compound & space group & system & observed & method & remark & conduction-band effective mass [m_0] \\
\hline
InHSe & P-1 & - & - & HSE06+D3 & - & 0.25 \\
InB$_{3}$N$_{4}$ & Cm & - & - & PBEsol & - & 0.38 \\
Ag$_{3}$HfF$_{7}$ (silver hafnium fluoride) & R3m & - & - & HSE06 & - & 0.61 \\
KTl2NdI6 & R3 & - & - & r²SCAN+rVV10 & - & 3.10 \\
CaSiAs2 & I-42d & - & - & AM05 & - & 0.46 \\
KCsSiOS$_{2}$ & P-1 & - & - & r²SCAN+rVV10 & - & 0.47 \\
KFeSe$_{2}$ (potassium iron selenide) & C2/c & -0.75% (001) biaxial strain & - & r²SCAN & - & 3.07 \\
KLiTlAs (potassium lithium thallium arsenide) & R3m & - & - & HSE06 & doubtful & 0.31 \\
ZnAl$_{2}$Se$_{4}$ (zinc aluminum selenide) & P-42m & - & - & r²SCAN & - & 0.22 \\
Y$_{5}$AgS$_{8}$ (yttrium silver sulfide) & I-4 & - & - & r²SCAN & - & 1.30 \\
CaO (calcium oxide) & - & (110) biaxial strain, ε$_{∥}$ = -3.6%, ε$_{⊥}$ = 0 & unstrained CaO (phase not stated): electron mass 0.68 m_e (700 to 800 K, polaron, Hall mobility) & HSE06 & - & 0.52 \\
Sr$_{3}$H$_{5}$Br & Cmcm & - & - & r²SCAN & - & 0.79 \\
Rb$_{2}$LiAlAs$_{2}$ (rubidium lithium aluminum arsenide) & Ibam & - & - & r²SCAN+rVV10 & - & 0.20 \\
RhK$_{2}$O$_{2}$F & P-3m1 & - & - & r²SCAN & - & 6.90 \\
YbCs$_{2}$BrCl$_{3}$ & Cmme & - & - & PBEsol & - & 0.39 \\
C$_{6}$H$_{6}$MnN$_{4}$S$_{2}$ & P2$_{1}$/c & - & - & r²SCAN+rVV10 & - & 13.00 \\